Computed values

formula  symmetry  method  result
Na3Rh7B6  F222  r2SCAN  cell volume V 860.2 Å³; number of atoms in the cell 64
KW4N6  P-6m2  r2SCAN  cell volume (Z = 2) 279.2 Å³
LiRaPt2Al2  P63/mmc  r2SCAN+rVV10  unit cell volume (12 atoms) 254.5 Å³
Ti6InGa  P-6m2  r2SCAN+SOC  cell volume V 136.8 Å³; number of atoms in the cell 8; volume per atom 17.09 Å³
ordered Mg0.8Zn0.2O  R3m  HSE06  volume of the unit cell (hexagonal axes, 30 atoms) 356.5 Å³
RuPdNi2Si2  P4mm  PBEsol  unit cell volume 72.79 Å³; number of atoms in the cell 6
Eu2ZnH4Br2  C2  r2SCAN  unit-cell volume (18 atoms) 366.1 Å³
DyOCl  P4/nmm  PBEsol+U  volume of the unit cell 98.53 Å³; number of atoms in the cell 6
CaLaIr2  Fm-3m  HSE06  unit cell volume 338.6 Å³; number of formula units Z 4; volume per atom 21.16 Å³
CaZn3Se3Te  R3m  PET-OMat-S (machine-learned potential)  cell volume V (hexagonal axes) 670.4 Å³; number of atoms in the cell 24
Ge2SSe2Te  P3m1  r2SCAN+rVV10  unit cell volume (6 atoms) 140.4 Å³
CuMgTeSe3  P21  r2SCAN  unit-cell volume 269.3 Å³; number of atoms in the cell 12
Cd3Mg2S4Se  Imm2  PBEsol  cell volume 389.1 Å³; number of formula units Z 2
TiFeIrIn  F-43m  PET-OMat-S (machine-learned potential)  volume of the conventional unit cell 242.4 Å³; number of atoms in the cell 16
Ag4PdNiSn2  Pm  SevenNet-l3i5 (machine-learned potential)  cell volume 141.3 Å³; number of formula units Z 1; volume per atom 17.67 Å³
NbTiN  P4/nmm  r2SCAN+SOC  unit cell volume (6 atoms) 77.99 Å³
SrP3  C2/m  PET-OMat-S (machine-learned potential)  volume of the conventional unit cell 364.5 Å³; number of formula units Z 4; volume per atom 22.78 Å³
ZrPb2S3Se3  P3m1  r2SCAN+D3(BJ)  cell volume (Z = 1) 229.9 Å³
ZrRh  Pm-3m  r2SCAN  volume of the unit cell (Z = 1) 35.35 Å³
BaPdInGa  R3m  PBEsol  cell volume (hexagonal axes) 313.4 Å³; number of formula units Z 3; volume per atom 26.11 Å³
Ca5As3H  P63/mcm  PET-OMAD-S (machine-learned potential)  unit cell volume 397.7 Å³; number of atoms in the cell 18
TaNi2As2  P-3m1  vdW-DF3-opt2  unit cell volume (Z = 1) 76.24 Å³; volume per atom 15.25 Å³
hcp palladium  -  N12  unit cell volume 29.74 Å³; number of atoms in the cell 2
Be2TeSe  Cm  PBE  unit cell volume 479.4 Å³; number of formula units Z 6